Calculated properties

LaScCo4B4 [P4/mmm] was studied in DFT-r2SCAN, where its unscreened Drude plasma energy equals 2.94 eV, its minimum Drude plasma frequency over polarization directions equals 2.84 eV, its position of the lowest plasmon resonance equals 14.44 eV, its solar absorptance of an opaque sample equals 44 %, its VLT (10 nm film) equals 27 % and its width of the hyperbolic region equals 0.00 eV.

Within DFT-r2SCAN, NaCdIn2 [Cmcm] is found to have an unscreened Drude plasma energy of 4.65 eV, a minimum Drude plasma frequency over polarization directions of 4.02 eV, a position of the lowest plasmon resonance of 9.99 eV, a −ε′/ε″ (633 nm) of 0.39, a solar absorptance of an opaque sample of 33 % and a VLT (10 nm film) of 16 %.

Within DFT-r2SCAN, Ir2SrSiAs [I4mm] is found to have an unscreened Drude plasma energy of 3.55 eV, a minimum Drude plasma frequency over polarization directions of 3.21 eV, a position of the lowest plasmon resonance of 15.89 eV, an onset of interband transitions of 0.33 eV, a solar absorptance of an opaque sample of 51 % and a VLT (10 nm film) of 32 %.

Within DFT-r2SCAN, CuCa2Ge3 [P6/mmm] is found to have an unscreened Drude plasma energy of 2.92 eV, a minimum Drude plasma frequency over polarization directions of 2.53 eV, a position of the lowest plasmon resonance of 14.04 eV, a solar absorptance of an opaque sample of 56 % and a width of the hyperbolic region of 0.00 eV.

Within DFT-r2SCAN, Ti2Pd8Sb [C2/m] is found to have an unscreened Drude plasma energy of 3.13 eV, a minimum Drude plasma frequency over polarization directions of 2.52 eV, a solar absorptance of an opaque sample of 39 %, a VLT (10 nm film) of 18 %, a width of the hyperbolic region of 0.00 eV and an absorptive part ε2 of the interband dielectric function averaged from 800 to 2500 nm of 49.

Within DFT-r2SCAN, SnAuY [P63mc] is found to have an unscreened Drude plasma energy of 1.56 eV, a minimum Drude plasma frequency over polarization directions of 1.03 eV, a position of the lowest plasmon resonance of 13.25 eV, a solar absorptance of an opaque sample of 49 %, a VLT (10 nm film) of 14 % and a width of the hyperbolic region of 0.00 eV.

Within DFT-r2SCAN, IrRhLa2 [P21/m] is found to have an unscreened Drude plasma energy of 2.71 eV, a minimum Drude plasma frequency over polarization directions of 2.31 eV, a position of the lowest plasmon resonance of 10.73 eV, a solar absorptance of an opaque sample of 41 %, a VLT (10 nm film) of 16 % and a width of the hyperbolic region of 0.00 eV.

Ta2SeS2 [P21/m] was studied in DFT-r2SCAN, where its unscreened Drude plasma energy equals 2.05 eV, its minimum Drude plasma frequency over polarization directions equals 0.73 eV, its position of the lowest plasmon resonance equals 22.40 eV, its solar absorptance of an opaque sample equals 61 %, its VLT (10 nm film) equals 46 % and its width of the hyperbolic region equals 0.00 eV.

Pd2Ge [P4/nmm] was studied in DFT-r2SCAN, where its unscreened Drude plasma energy equals 3.27 eV, its minimum Drude plasma frequency over polarization directions equals 2.82 eV, its position of the lowest plasmon resonance equals 16.29 eV, its −ε′/ε″ (633 nm) equals 0.41, its solar absorptance of an opaque sample equals 41 % and its VLT (10 nm film) equals 27 %.

MgPt3Ga3 [R-3] was studied in DFT-r2SCAN, where its unscreened Drude plasma energy equals 3.49 eV, its minimum Drude plasma frequency over polarization directions equals 3.22 eV, its position of the lowest plasmon resonance equals 14.99 eV, its solar absorptance of an opaque sample equals 42 %, its VLT (10 nm film) equals 19 % and its width of the hyperbolic region equals 0.00 eV.

Within DFT-r2SCAN, TaNbS [P4/nmm] is found to have an unscreened Drude plasma energy of 3.33 eV, a minimum Drude plasma frequency over polarization directions of 2.19 eV, a position of the lowest plasmon resonance of 22.14 eV, a −ε′/ε″ (633 nm) of 0.18, a solar absorptance of an opaque sample of 41 % and a VLT (10 nm film) of 28 %.

Within DFT-r2SCAN, Fe6Ge2Si [P-62m] is found to have an unscreened Drude plasma energy of 3.35 eV, a minimum Drude plasma frequency over polarization directions of 3.18 eV, a position of the lowest plasmon resonance of 21.00 eV, a −ε′/ε″ (633 nm) of 0.18, a solar absorptance of an opaque sample of 40 % and a VLT (10 nm film) of 21 %.

Pd4YLaGe2 [P-6m2] was studied in DFT-r2SCAN, where its unscreened Drude plasma energy equals 5.16 eV, its minimum Drude plasma frequency over polarization directions equals 3.53 eV, its position of the lowest plasmon resonance equals 13.01 eV, its −ε′/ε″ (633 nm) equals 0.06, its solar absorptance of an opaque sample equals 43 % and its VLT (10 nm film) equals 51 %.

Within DFT-r2SCAN, BaCa [Pmma] is found to have an unscreened Drude plasma energy of 1.63 eV, a minimum Drude plasma frequency over polarization directions of 1.14 eV, a position of the lowest plasmon resonance of 4.23 eV, a transparency window width above the plasmon energy of 0.00 eV, a −ε′/ε″ (633 nm) of 0.30 and a solar absorptance of an opaque sample of 47 %.

Within DFT-r2SCAN, Ir3Co3Mo2 [P-6m2] is found to have an unscreened Drude plasma energy of 3.57 eV, a minimum Drude plasma frequency over polarization directions of 3.42 eV, a solar absorptance of an opaque sample of 35 %, a VLT (10 nm film) of 7 %, a width of the hyperbolic region of 0.00 eV and an absorptive part ε2 of the interband dielectric function averaged from 800 to 2500 nm of 53.

Ga12Rh6La [R-3m] was studied in DFT-r2SCAN, where its unscreened Drude plasma energy equals 3.08 eV, its minimum Drude plasma frequency over polarization directions equals 2.74 eV, its position of the lowest plasmon resonance equals 15.41 eV, its solar absorptance of an opaque sample equals 44 %, its VLT (10 nm film) equals 25 % and its width of the hyperbolic region equals 0.00 eV.

Sc4GeSe3 [Cmmm] was studied in DFT-r2SCAN, where its unscreened Drude plasma energy equals 4.15 eV, its minimum Drude plasma frequency over polarization directions equals 4.05 eV, its position of the lowest plasmon resonance equals 18.15 eV, its solar absorptance of an opaque sample equals 58 %, its VLT (10 nm film) equals 42 % and its width of the hyperbolic region equals 0.00 eV.

Ru2La2Ge2C [C2/m] was studied in DFT-r2SCAN, where its unscreened Drude plasma energy equals 2.76 eV, its minimum Drude plasma frequency over polarization directions equals 2.02 eV, its position of the lowest plasmon resonance equals 14.55 eV, its solar absorptance of an opaque sample equals 52 %, its VLT (10 nm film) equals 29 % and its width of the hyperbolic region equals 0.00 eV.

Ag8PdCa3 [R3m] was studied in DFT-r2SCAN, where its unscreened Drude plasma energy equals 4.67 eV, its minimum Drude plasma frequency over polarization directions equals 4.59 eV, its position of the lowest plasmon resonance equals 7.69 eV, its −ε′/ε″ (633 nm) equals 1.5, its solar absorptance of an opaque sample equals 25 % and its VLT (10 nm film) equals 47 %.

Within DFT-r2SCAN, Ir2FeW [Pmmm] is found to have an unscreened Drude plasma energy of 6.29 eV, a minimum Drude plasma frequency over polarization directions of 5.30 eV, a solar absorptance of an opaque sample of 37 %, a VLT (10 nm film) of 11 %, a width of the hyperbolic region of 0.00 eV and an absorptive part ε2 of the interband dielectric function averaged from 800 to 2500 nm of 29.

Al4Pd2YBa [Amm2] was studied in DFT-r2SCAN, where its unscreened Drude plasma energy equals 3.64 eV, its minimum Drude plasma frequency over polarization directions equals 3.11 eV, its position of the lowest plasmon resonance equals 12.30 eV, its solar absorptance of an opaque sample equals 43 %, its VLT (10 nm film) equals 29 % and its width of the hyperbolic region equals 0.00 eV.

Ag3La6N2 [I4/mmm] was studied in DFT-r2SCAN, where its unscreened Drude plasma energy equals 2.63 eV, its minimum Drude plasma frequency over polarization directions equals 0.98 eV, its position of the lowest plasmon resonance equals 10.53 eV, its −ε′/ε″ (633 nm) equals 0.48, its solar absorptance of an opaque sample equals 43 % and its VLT (10 nm film) equals 51 %.

Within DFT-r2SCAN, Sr8Pt2In [C2/m] is found to have an unscreened Drude plasma energy of 2.12 eV, a minimum Drude plasma frequency over polarization directions of 1.93 eV, a position of the lowest plasmon resonance of 8.76 eV, a −ε′/ε″ (633 nm) of 0.59, a solar absorptance of an opaque sample of 44 % and a VLT (10 nm film) of 46 %.

AlZn2MgLa [I-4m2] was studied in DFT-r2SCAN, where its unscreened Drude plasma energy equals 4.59 eV, its position of the lowest plasmon resonance equals 12.38 eV, its −ε′/ε″ (633 nm) equals 0.15, its solar absorptance of an opaque sample equals 40 %, its VLT (10 nm film) equals 21 % and its width of the hyperbolic region equals 0.00 eV.

Within DFT-r2SCAN, ZrHf3As4 [P3m1] is found to have an unscreened Drude plasma energy of 3.05 eV, a minimum Drude plasma frequency over polarization directions of 2.30 eV, a position of the lowest plasmon resonance of 19.12 eV, a −ε′/ε″ (633 nm) of 0.15, a solar absorptance of an opaque sample of 45 % and a VLT (10 nm film) of 32 %.

Within DFT-r2SCAN, WCrMnGa [F-43m] is found to have an unscreened Drude plasma energy of 2.74 eV, a position of the lowest plasmon resonance of 21.69 eV, a solar absorptance of an opaque sample of 46 %, a VLT (10 nm film) of 12 % and an absorptive part ε2 of the interband dielectric function averaged from 800 to 2500 nm of 15.

Within DFT-r2SCAN, Nb5Rh [Cmmm] is found to have an unscreened Drude plasma energy of 5.38 eV, a minimum Drude plasma frequency over polarization directions of 4.53 eV, a position of the lowest plasmon resonance of 10.95 eV, a −ε′/ε″ (633 nm) of 0.35, a solar absorptance of an opaque sample of 31 % and a VLT (10 nm film) of 13 %.

Within DFT-r2SCAN, AuLa4O7 [C2/m] is found to have an unscreened Drude plasma energy of 2.29 eV, a minimum Drude plasma frequency over polarization directions of 0.02 eV, a position of the lowest plasmon resonance of 1.72 eV, an onset of interband transitions of 2.99 eV, a transparency window width above the plasmon energy of 1.27 eV and a solar absorptance of an opaque sample of 75 %.

Within DFT-r2SCAN, Zn5Au6Mg [Cmmm] is found to have an unscreened Drude plasma energy of 8.35 eV, a minimum Drude plasma frequency over polarization directions of 8.08 eV, a −ε′/ε″ (633 nm) of 0.82, a solar absorptance of an opaque sample of 18 %, a VLT (10 nm film) of 22 % and a width of the hyperbolic region of 0.00 eV.

Within DFT-r2SCAN, InIrMg2 [P63/mmc] is found to have an unscreened Drude plasma energy of 5.22 eV, a minimum Drude plasma frequency over polarization directions of 4.55 eV, a position of the lowest plasmon resonance of 13.23 eV, a −ε′/ε″ (633 nm) of 0.11, a solar absorptance of an opaque sample of 39 % and a VLT (10 nm film) of 30 %.

Within r2SCAN+rVV10, Bi2Sc3Se [C2/m] is found to have an unscreened Drude plasma energy of 3.33 eV, a minimum Drude plasma frequency over polarization directions of 3.19 eV, a position of the lowest plasmon resonance of 16.14 eV, a solar absorptance of an opaque sample of 57 %, a VLT (10 nm film) of 32 % and a width of the hyperbolic region of 0.00 eV.

Within DFT-r2SCAN, AuPdCa2N [P4/mmm] is found to have an unscreened Drude plasma energy of 3.13 eV, a minimum Drude plasma frequency over polarization directions of 2.15 eV, a position of the lowest plasmon resonance of 9.46 eV, a solar absorptance of an opaque sample of 48 % and a width of the hyperbolic region of 0.83 eV.